Computed values

monoclinic ZrHfB (space group P2/m) / MACE-MPA-0 (machine-learned potential) / conventional cell volume (12 atoms): 199.3 Å³ / volume per atom: 16.61 Å³
tetragonal ZnCuAgSiSe4 (space group I-4) / PBEsol / conventional cell volume (16 atoms): 353.5 Å³
orthorhombic Al3B2As5 (space group Imm2) / PBEsol / conventional cell volume: 375.6 Å³ / number of atoms in the cell: 20 / volume per atom: 18.78 Å³
tetragonal Cu2Pd3W (space group P4/mmm) / r2SCAN / conventional cell volume (Z = 1): 83.06 Å³